According to r²SCAN+U, the cesium zinc vanadium fluoride Cs₂ZnV₃F₁₂ (R3̄m) has a charge-current spin polarization P_j of 100 %.
According to r²SCAN+rVV10, the lanthanum plutonium iodide LaPu₂I₆ (C2/m) has a charge-current spin polarization P_j of -43 %.
At the DFT-r2SCAN level, NdCoAsO (P4/nmm) shows a charge-current spin polarization P_j of 42 %.
According to DFT-r2SCAN, BaSrRhO3 (C2/m) has a charge-current spin polarization P_j of -100 %.
At the r²SCAN+rVV10 level, RbUSeS (R3m) shows a charge-current spin polarization P_j of 100 %.
At the DFT-r2SCAN level, the strontium magnesium silicide Sr₁₁Mg₂Si₁₀ (C2/m) shows a charge-current spin polarization P_j of -3 %.
According to r²SCAN+rVV10, the lead uranium selenide Pb₂U₃Se₈ (C2/m) has a charge-current spin polarization P_j of 100 %.
At the DFT-r2SCAN level, the barium europium palladium oxide Ba₄EuPd₃O₁₂ (C2/m) shows a charge-current spin polarization P_j of 99 %.
According to r²SCAN+U, the strontium iron titanium oxide Sr₃FeTiO₇ (I4mm) has a charge-current spin polarization P_j of 100 %.